Calculated properties

- GaIn3NAs3 [No. 160]: GGA-PBEsol unit cell volume (hexagonal axes) 573.6 Å³, number of atoms in the cell 24
- chalcopyrite magnesium germanium diarsenide: r²SCAN unit cell volume 394.6 Å³, number of atoms in the cell 16, volume per atom 24.66 Å³
- Au5Ti3Sr [No. 74]: r²SCAN unit cell volume (Z = 8) 1480 Å³
- FeMn3Y2Si4 [No. 115]: r²SCAN unit cell volume (10 atoms) 163.5 Å³
- SnPtPd2 [No. 123]: optB88-vdW unit cell volume 66.20 Å³, number of formula units Z 1
- NiPdCa3 [No. 11]: optB88-vdW unit cell volume 243.7 Å³, number of atoms in the cell 10
- alpha-quartz germanium(IV) oxide: MACE-MPA-0+D3(BJ) (machine-learned potential) unit cell volume 123.9 Å³, number of atoms in the cell 9, volume per atom 13.77 Å³
- Pt2CuZn [I4/mmm]: PET-MAD-S 1.6 (machine-learned potential) unit cell volume (8 atoms) 110.6 Å³
- MoTlF4 [No. 123]: r2SCAN+U unit cell volume 111.3 Å³, number of atoms in the cell 6, volume per atom 18.55 Å³
- chalcopyrite lithium selenoindate: SevenNet-l3i5 (machine-learned potential) unit cell volume (Z = 4) 435.3 Å³
- BaTi2Se5 [P21/m]: r²SCAN unit cell volume 822.4 Å³, number of formula units Z 4
- NiCoLa2O6 [No. 148]: GGA-PBEsol (remark: doubtful) unit cell volume (hexagonal axes, Z = 3) 329.4 Å³
- Sb3Se4 [No. 176]: HSEsol unit cell volume (Z = 2) 373.8 Å³, volume per atom 26.70 Å³
- Sr2LaMn3O9 [C2/c]: r2SCAN+U unit cell volume (Z = 4) 681.6 Å³
- Ga3Sb2As [No. 44]: GGA-PBE unit cell volume (12 atoms) 334.3 Å³
- Cr2CN [No. 187]: GGA-PBEsol unit cell volume 31.56 Å³, number of formula units Z 1
- ScNa2SbS4 [No. 10]: MACE-MPA-0+D3(BJ) (machine-learned potential) unit cell volume (Z = 1) 166.5 Å³
- SnCoMnZr [No. 216]: PET-OMat-S (machine-learned potential) unit cell volume 246.7 Å³, number of atoms in the cell 16
- Pb2BiLiO6 [No. 123]: SevenNet-0 (machine-learned potential) unit cell volume 153.6 Å³, number of atoms in the cell 10
- Ga2Ni2TaSc [No. 26]: MACE-MPA-0 (machine-learned potential) unit cell volume (Z = 2) 180.3 Å³, volume per atom 15.03 Å³
- Al4BSb5 [No. 160]: HSE unit cell volume (hexagonal axes, 30 atoms) 812.6 Å³
- C10H13CuN3O7 [No. 2]: r2SCAN+rVV10 unit cell volume 617.4 Å³, number of atoms in the cell 68
- Pb2ZrTiO6 [P4/mmm]: GGA-PBE unit cell volume (10 atoms) 135.7 Å³
- Zr2Si (dizirconium silicide) [No. 140]: TM unit cell volume (Z = 4) 229.3 Å³